compound; space group; case; functional; remark; result
cubic Co7Ni; #225; -; r²SCAN; -; net moment 1.72 μB/atom
orthorhombic SrCaMgP2; #36; -; HSE06 + SOC; -; undoped Seebeck coefficient with scattering by density of states (900 K) -689 μV/K
tetragonal CaO2 (001) on a tetragonal Zr3GeO8 (001) substrate; -; -; r2SCAN+rVV10 with HSE06 band edges; -; "valence offset (film less substrate) 1.65 eV; conduction offset (film less substrate) 1.04 eV"
Ti4GaSn; P-6m2; -3% biaxial strain in the (11-20) plane; r2SCAN+SOC; -; volume 16.4 Å³/atom
LiBeAl3Si33C36; Cm; -; r²SCAN; -; "density 3.18 g/cm³; energy above competing phases 48 meV/atom; cohesive energy 6.25 eV/atom"
3C-SiC; F-43m; Co on Si's site; r2SCAN with HSE06 band edges; -; "unpaired electrons (charge +1) 0.00; unpaired electrons (charge 0) 1; unpaired electrons (charge -1) 2"
amorphous Si54K30P16 oxide; -; -; r2SCAN+rVV10; a learned potential made the glass; density 2.32 g/cm³
orthorhombic Ag2HgGeO4; #42; -; r2SCAN + SOC; The undoped crystal's own electrons and holes change the coefficient by 10 μV/K or more up to 10²¹ per cm³ at 300 K, up to 10²¹ at 600 K and up to 10²¹ at 900 K, and the second set's often at heavier doping and lower temperature too. Those values, of which some even have their sign reversed, hang on the overlap, and on giving electrons and holes the same relaxation time. r2SCAN can close a real gap. HSE06 gives these bands a gap of 0.81 eV; "undoped Seebeck coefficient (c, 300 K) -34 μV/K; undoped Seebeck coefficient (c, 600 K) -65 μV/K; undoped Seebeck coefficient (c, 900 K) -80 μV/K"
tetragonal Ba4PdP2; #122; -; r2SCAN+rVV10 and r2SCAN; -; "largest longitudinal e 0.04 C/m²; largest longitudinal d 1.7 pC/N; largest shear d 19.4 pC/N; size of hydrostatic d 0.0 pC/N; largest longitudinal g 7.0 mV m/N; largest thickness coupling k2 0.0 %"
cubic Mg3ZnSe4; #215; Zn on the Se site (ZnSe); r2SCAN+rVV10 with HSE06 band edges; further charges may be stable; "zero phonon line (hole capture at charge +1) 1.88 eV; relaxation energy (hole capture at charge +1) 0.91 eV; emission peak if radiative (hole capture at charge +1) 0.97 eV; emission width at 300 K (hole capture at charge +1) 0.52 eV"
tetragonal AgTeSe2; #123; -; r2SCAN+rVV10; -; "interband ε2 (3 eV) 2.4; interband ε2 (5 eV) 4.7"
rhombohedral CaPtBr6; #148; -; HSE06; -; volume 29.7 Å³/atom
orthorhombic Sr2Si; -; Al at the Si position (AlSi), under the most favorable growth conditions for the defect; r2SCAN with HSE06 band edges; -; formation energy with Fermi level in mid gap 0.48 eV
tetragonal Sc2Bi; #139; -; r²SCAN; -; "magnetisation 0.26 T; spin polarisation at Fermi level 44 %"
monoclinic LuNbO4; #13; F at the O position (FO), 4g site at (0.25, 0.07, 0.59); r2SCAN with HSE06 band edges; further charges may be stable; "zero phonon line (hole capture at charge 0) 3.95 eV; relaxation energy (hole capture at charge 0) 0.76 eV; mean phonon energy (hole capture at charge 0) 76 meV; lower bound on the Huang Rhys factor (hole capture at charge 0) 10.0; emission peak if radiative (hole capture at charge 0) 3.18 eV"
monoclinic AgCuIn2Te2Se2; #5; -; r2SCAN+rVV10; -; volume 28.6 Å³/atom
cubic Mg3HgTe4; #215; -; HSE06 + SOC; -; undoped conductivity over relaxation time (900 K) 0.00015 ×10¹⁸ per Ω m s
Ca2Ir2GeSi; P4mm; 193Ir Mössbauer spectrum; r²SCAN; -; isomer shift against Ir metal (Ir) -0.21 mm/s
In3AlN3As; P3m1; -; r²SCAN; -; lowest optical phonon at the zone centre (negative if imaginary) 53.23 cm⁻¹
tetragonal HfSnTe4; #82; -; r²SCAN; -; energy of formation -0.37 eV/atom
rhombohedral KMg2Cd2P3; #166; -; r²SCAN; -; lowest optical phonon at the zone centre (negative if imaginary) 53.18 cm⁻¹
tetragonal TiMoN; #129; in the HfMoN lattice; PET-MAD-S 1.6 (machine-learned potential); without LO-TO splitting; top optical phonon 548 cm-1
tetragonal Ba4Sn3O10; #139; native O interstitial (O_i), under the most favorable growth conditions for the defect; r2SCAN with HSE06 band edges; further charges may be stable; "formation energy with Fermi level at valence band top (charge +1) 1.05 eV; formation energy with Fermi level at valence band top (charge 0) 2.03 eV; formation energy with Fermi level at valence band top (charge -1) 4.85 eV; formation energy with Fermi level at valence band top (charge -2) 7.49 eV"
tetragonal InAlP2; #122; electrons; r2SCAN + SOC; -; "highest power factor over relaxation time (with a coefficient of at least 100 microvolt per K, 300 K) 7.9 ×10¹⁰ W/(m K² s); highest power factor over relaxation time (with a coefficient of at least 100 microvolt per K, 600 K) 32 ×10¹⁰ W/(m K² s)"